Within r2SCAN+rVV10, monoclinic Y2SnCl8 [C2/m, No. 12] is found to have a heat of formation of -2.24 eV/atom.